Calculated properties

crystal; symmetry; method; result
Ag2FeTeO6; R-3; r2SCAN+U; "magnitude of the spin contribution to the silver magnetic moment in the presence of SOC 0.22 μ_B; magnitude of the spin contribution to the iron magnetic moment in the presence of SOC 4.03 μ_B; magnitude of the spin contribution to the oxygen magnetic moment in the presence of SOC 0.19 μ_B; total spin magnetic moment with spin-orbit coupling 5.98 μB per formula unit"
tetragonal Al5Fe2Hf; #139; r2SCAN meta-GGA; "magnitude of the spin contribution to the iron magnetic moment in the presence of SOC 2.42 μ_B; total spin magnetic moment with spin-orbit coupling 4.37 μB per formula unit"
trigonal PtSrGeO6; #163; r2SCAN meta-GGA; "magnitude of the spin contribution to the platinum magnetic moment in the presence of SOC 0.47 μ_B; magnitude of the spin contribution to the oxygen magnetic moment in the presence of SOC 0.18 μ_B"
rhombohedral CoZnAc2O6; #148; r2SCAN+U; magnitude of the spin contribution to the cobalt magnetic moment in the presence of SOC 1.09 μ_B
trigonal OsBiPbO6; #163; r2SCAN meta-GGA; "magnitude of the spin contribution to the osmium magnetic moment in the presence of SOC 0.46 μ_B; total spin magnetic moment with spin-orbit coupling 0.90 μB per formula unit"
orthorhombic Sn3Co2Zr3; #63; r2SCAN meta-GGA; magnitude of the spin contribution to the cobalt magnetic moment in the presence of SOC 1.26 μ_B
monoclinic IrAgCl6; #5; r2SCAN+rVV10; "magnitude of the spin contribution to the silver magnetic moment in the presence of SOC 0.33 μ_B; magnitude of the spin contribution to the iridium magnetic moment in the presence of SOC 0.40 μ_B"
KWCl6; C2/c; r2SCAN+U+rVV10; magnitude of the spin contribution to the tungsten magnetic moment in the presence of SOC 0.62 μ_B
monoclinic MnEuOTe2; #12; r2SCAN meta-GGA; "magnitude of the spin contribution to the europium magnetic moment in the presence of SOC 6.42 μ_B; magnitude of the spin contribution to the tellurium magnetic moment in the presence of SOC 0.14 μ_B; total spin magnetic moment with spin-orbit coupling 10.16 μB per formula unit"
monoclinic PuPtCd2O6; #12; r2SCAN+U; "magnitude of the spin contribution to the platinum magnetic moment in the presence of SOC 0.25 μ_B; magnitude of the spin contribution to the plutonium magnetic moment in the presence of SOC 2.32 μ_B; magnitude of the spin contribution to the oxygen magnetic moment in the presence of SOC 0.10 μ_B; total spin magnetic moment with spin-orbit coupling 2.05 μB per formula unit"
VCoPt3; C2/c; r2SCAN meta-GGA; "magnitude of the spin contribution to the vanadium magnetic moment in the presence of SOC 1.11 μ_B; magnitude of the spin contribution to the cobalt magnetic moment in the presence of SOC 2.10 μ_B"
CrPd14Au; P4/mmm; r2SCAN meta-GGA; "magnitude of the spin contribution to the chromium magnetic moment in the presence of SOC 3.32 μ_B; total spin magnetic moment with spin-orbit coupling 0.52 μB per formula unit"
tetragonal PuYO4; #123; r2SCAN meta-GGA; "magnitude of the spin contribution to the plutonium magnetic moment in the presence of SOC 2.75 μ_B; total spin magnetic moment with spin-orbit coupling 2.86 μB per formula unit"
monoclinic VHfSe4; #12; r2SCAN+rVV10; "magnitude of the spin contribution to the vanadium magnetic moment in the presence of SOC 1.39 μ_B; total spin magnetic moment with spin-orbit coupling 1.18 μB per formula unit"
tetragonal Sn4TiMg; #140; r2SCAN meta-GGA; magnitude of the spin contribution to the titanium magnetic moment in the presence of SOC 0.83 μ_B
Fe2IrZn; P4/mmm; r2SCAN meta-GGA; "magnitude of the spin contribution to the iron magnetic moment in the presence of SOC 3.04 μ_B; magnitude of the spin contribution to the iridium magnetic moment in the presence of SOC 0.54 μ_B; total spin magnetic moment with spin-orbit coupling 6.40 μB per formula unit"